- FrOsF6 in R-3m: r2SCAN shortest Os–F distance 1.89 angstrom, shortest Fr–F distance 3.19 angstrom
- TmFe2O4 in R-3m: r2SCAN shortest Fe–O distance 1.96 angstrom, shortest Tm–O distance 2.23 angstrom
- FrK2Cu3As2 in R-3m: r²SCAN+rVV10 shortest Cu–As distance 2.33 angstrom, shortest K–As distance 3.38 angstrom, shortest Fr–K distance 3.75 angstrom
- Fe2Ni2PdPt2 in C2/m: r2SCAN shortest Fe–Pt distance 2.55 angstrom, shortest Fe–Pd distance 2.61 angstrom, shortest Ni–Pt distance 2.61 angstrom
- Al4Si2O8(OH)F3 in Pc: r2SCAN shortest H–O distance 0.96 angstrom, shortest Si–O distance 1.63 angstrom, shortest Al–F distance 1.79 angstrom, shortest Al–O distance 1.81 angstrom
- K3TlF6 in P21/c: r2SCAN shortest Tl–F distance 2.17 angstrom, shortest K–F distance 2.55 angstrom
- RaPb4Se5 in Immm: r²SCAN+rVV10 shortest Pb–Se distance 3.03 angstrom, shortest Ra–Se distance 3.15 angstrom
- LaFeZnAl2 in P4/mmm: r2SCAN shortest Fe–Al distance 2.30 angstrom, shortest Fe–Zn distance 2.35 angstrom, shortest La–Zn distance 3.25 angstrom
- KTl2InF6 in P2_1/c: r2SCAN shortest In–F distance 2.08 angstrom, shortest K–F distance 2.59 angstrom, shortest Tl–F distance 2.77 angstrom
- Y3Au7Si4 in C2/m: r2SCAN shortest Au–Si distance 2.47 angstrom, shortest Y–Si distance 3.06 angstrom
- TiNi2Cu in Pmmn: r2SCAN shortest Ni–Cu distance 2.48 angstrom, shortest Ti–Ni distance 2.52 angstrom
- Cu3ZnCr8Se16 in R3m: r2SCAN shortest Cu–Se distance 2.37 angstrom, shortest Zn–Se distance 2.43 angstrom, shortest Cr–Se distance 2.51 angstrom
- Na4U3MoN8 in R-3m: r2SCAN shortest U–N distance 2.21 angstrom, shortest Mo–N distance 2.26 angstrom, shortest Na–N distance 2.61 angstrom
- V6Fe5Ru in Immm: r2SCAN shortest V–Fe distance 2.52 angstrom, shortest V–Ru distance 2.55 angstrom
- C12H19N3O2 in P-1: r²SCAN+rVV10 shortest H–N distance 1.03 angstrom, shortest C–H distance 1.09 angstrom, shortest C–O distance 1.22 angstrom, shortest C–N distance 1.28 angstrom
- Mg17RhAl11 in Cm: r2SCAN shortest Rh–Al distance 2.51 angstrom, nearest-neighbour Al–Al distance 2.65 angstrom, shortest Mg–Rh distance 2.78 angstrom, shortest Mg–Al distance 2.85 angstrom, nearest-neighbour Mg–Mg distance 2.95 angstrom